Calculated properties

MoRhPd intermetallic (space group I4mm) | r2SCAN | B<sub>0</sub> 235 GPa